La4InAl3 (R-3m) by r2SCAN -> width of the hyperbolic region 0.00 eV, average interband contribution to Im(ε) in the 800–2500 nm range 37
CaPdP2O7 (Imma) by GW (G0W0@r2SCAN) -> calculated band gap 2.83 eV
Sc<sub>3</sub>HfZn<sub>4</sub> (P4/mmm, #123) by PBEsol -> electron-phonon resistivity at 300 K 43.5 μΩ cm
Os2OBr8 (C2/m) by r2SCAN+rVV10 -> ΔE<sub>f</sub> -0.30 eV per atom
Hf<sub>8</sub>C<sub>5</sub> (R-3m, #166) by r2SCAN -> average Bader charge of Hf 1.43 e, average Bader charge of C -2.28 e
glassy 74SiO<sub>2</sub>·16GeO<sub>2</sub>·10SrO by r2SCAN+rVV10 (remark: a learned potential made the glass) -> density (d) 2.787 g/cm³, elastic modulus (E) 65.869 GPa, mean cation coordination number 4.303, mean bond length 1.791 Å, energy of formation from the elements -2.807 eV per atom
Ag<sub>2</sub>HgSiSe<sub>3</sub>S (Cm, #8) by HSE06 + SOC -> intrinsic Seebeck coefficient along the direction of highest electrical conductivity at 600 K -628 μV K⁻¹, intrinsic Seebeck coefficient along the direction of highest electrical conductivity at 900 K -442 μV K⁻¹, thermoelectric power of the undoped crystal along its second-best conducting axis at 600 K -592 μV K⁻¹, thermoelectric power of the undoped crystal along its second-best conducting axis at 900 K -433 μV K⁻¹, thermoelectric power of the undoped crystal along its least conducting principal axis at 600 K -795 μV K⁻¹, thermoelectric power of the undoped crystal along its least conducting principal axis at 900 K -500 μV K⁻¹
Hf<sub>5</sub>ZrN<sub>4</sub> (C2/m, #12), (401) surface plane by r2SCAN -> surface energy σ 2.20 J m⁻²
Fe<sub>5</sub>Co<sub>6</sub>In (Immm, #71), (001) plane strained biaxially by -0.8% by HISS -> N(E) within ~0.4 eV of E<sub>F</sub> 0.154 states/eV per atom, spin polarisation in the vicinity of the Fermi level 37.91 %, largest atomic spin magnetic moment 3.326 μ_B
GeAsS (Pnna), S vacancy, in the growth that favours it most by r2SCAN+rVV10 with HSE06 band edges (remark: further charges may be stable) -> defect formation energy of the +2 charge state for E<sub>F</sub> at the valence band edge 1.00 eV, defect formation energy of the +1 charge state for E<sub>F</sub> at the valence band edge 1.22 eV, defect formation energy of the 0 charge state for E<sub>F</sub> at the valence band edge 1.30 eV, defect formation energy of the -1 charge state for E<sub>F</sub> at the valence band edge 3.11 eV, defect formation energy of the -2 charge state for E<sub>F</sub> at the valence band edge 5.38 eV
Cu2HgGeS2Te2 (C2) by optPBE-vdW -> atomic volume 25.3 A^3/atom
Mn<sub>2</sub>Co<sub>21</sub>B<sub>6</sub> (Fm-3m, #225), Cu dopant on a Co site (3-fold site), substituted fraction x = 1/21 by r2SCAN -> N(E) within ~0.4 eV of E<sub>F</sub> 0.850 states/eV per atom, spin polarisation in the vicinity of the Fermi level -53.04 %, total magnetization of the cell 36.08 μ_B, largest atomic spin magnetic moment 3.650 μ_B
zinc-blende SiGe, P dopant on a Si site, ordered alloy phase by HSE06 (remark: P_Si(+1) can rearrange into a lower defect; shallow levels aren't counted) -> only thermodynamically stable charge state 1 e
monoclinic HfO<sub>2</sub>, La dopant on a Hf site neighboring a C dopant on an O site by HSE06 (remark: shallow levels aren't counted) -> minimum stable charge -3 e
ScRhAu (P6<sub>3</sub>/mmc, #194) by r2SCAN -> unscreened plasma frequency 4.61 eV, r.m.s. Fermi speed 5.13 ×10⁵ m/s, ρ·λ 12.4 ×10⁻¹⁶ Ω m², min. plasma freq. 4.27 eV, highest plasma frequency ω<sub>p</sub> in any direction 4.77 eV, resistivity–mean free path product along the best axis 11.9 ×10⁻¹⁶ Ω m²
CaNi<sub>5</sub>Cu<sub>7</sub> (Imm2, #44) by r2SCAN -> avg. Bader vol. (Ca) 12.1 Å³, avg. Bader vol. (Ni) 12.3 Å³, avg. Bader vol. (Cu) 12.5 Å³
NH4Li2Be2F7 (Pnma) by r2SCAN -> avg. Bader vol. (Li) 2.9 Å³, avg. Bader vol. (Be) 1.3 Å³, avg. Bader vol. (N) 14.8 Å³, avg. Bader vol. (H) 2.7 Å³, avg. Bader vol. (F) 16.0 Å³
4H-SiC, W dopant on a Si site, 2a site at (0, 0, 0) by r2SCAN with HSE06 band edges -> unpaired electron count at charge +2 0.00, unpaired electron count at charge +1 1, unpaired electron count at charge 0 2
Na<sub>5</sub>BiTe<sub>4</sub> (Immm, #71) by r2SCAN + SOC -> spin splitting of the valence band 0.00 meV, α (VB spin splitting) 0.00 eV Å, CB spin splitting 0.00 meV, coefficient α of the linear-in-k spin splitting in the conduction band 0.00 eV Å
SrGaNbO5 (C2/c) by r2SCAN -> band center of the strongest IR absorption 498 1/cm, integrated molar absorption coefficient of the strongest IR band 1596 km/mol, total infrared intensity 10705 km/mol, highest LO frequency of the IR-active modes 801 1/cm
CuNi3Fe5Cr3O16 (Cm) by r2SCANh -> r2SCANh band gap 2.20 eV, difference between the direct and fundamental band gaps (r2SCANh) 0.04 eV
PdPtGe4 (Pnc2) by r2SCAN -> Fermi-level density of states 0.25 per eV per atom
Dy3ReO7 (C2221) by r2SCAN -> bulk modulus B<sub>0</sub> 161 GPa
Ni<sub>2</sub>P (P-62m, #189) by r2SCAN -> Fermi-level density of states 0.64 per eV per atom
BiMnWO<sub>6</sub> (Cc, #9) by r2SCAN+U -> elastic tensor component C<sub>46</sub> 17.6 GPa
Mg2Si (Fm-3m) by HSE06 (remark: of the electrons alone, at long wavelengths) -> index of refraction (n) 3.59, birefringence 0.000; vs experiment: refractive index 4 (at 550 nm, approximate value)
MgPd<sub>2</sub>Au (P4/mmm, #123) by r2SCAN -> interband part of Im ε(ω) at a photon energy of 0.5 eV 23, interband part of Im ε(ω) at a photon energy of 0.75 eV 19, interband part of Im ε(ω) at a photon energy of 1 eV 12, interband part of Im ε(ω) at a photon energy of 1.25 eV 14, interband part of Im ε(ω) at a photon energy of 1.5 eV 17, interband part of Im ε(ω) at a photon energy of 2 eV 22
Ba<sub>2</sub>AgAl<sub>4</sub>Si<sub>3</sub> (P-4m2, #115) by r2SCAN -> product of resistivity and electron mean free path along the least favourable axis 104 ×10⁻¹⁶ Ω m²
Rb2GaNpS5 (Cmc21, No. 36) by r2SCAN+rVV10 -> formation energy relative to the convex hull 154 meV atom⁻¹, energy of cohesion 4.09 eV per atom, theoretical density 4.15 g/cm³, formation energy per atom including spin-orbit coupling -1.315 eV per atom
Ge<sub>2</sub>ON<sub>2</sub> (P-62m, #189) by r2SCAN -> ΔE<sub>f</sub> -0.61 eV per atom
Sr<sub>3</sub>EuRhO<sub>6</sub> (R-3c, #167) by r2SCAN -> root-mean-square displacement of oxygen along the c axis at 298 K 0.076 Å, root-mean-square displacement of oxygen perpendicular to the c axis at 298 K 0.086 Å
RaRh<sub>4</sub>O<sub>8</sub> (R-3m, #166) by r2SCAN -> 4d-projected electron count per Rh site in the occupied bands 7.2, DOS-weighted average of E − E<sub>F</sub> over occupied Rh 4d states -2.70 eV, 2p-projected electron count per O site in the occupied bands 4.9, DOS-weighted average of E − E<sub>F</sub> over occupied O 2p states -4.21 eV